crystal	symmetry	method	result
Cu4Co4Ru	I4/mmm	PET-OMat-S (machine-learned potential)	volume of the unit cell (Z = 2) 210.6 Å³; volume per atom 11.70 Å³
CuCsO	Cmcm	PET-OMat-S (machine-learned potential)	volume of the unit cell 322.0 Å³; number of formula units Z 4